Simulation summary

crystal, symmetry, method, net magnetization [μB/atom]
LaCmCl6, "P-6, no. 174", LDA (VWN), 0.88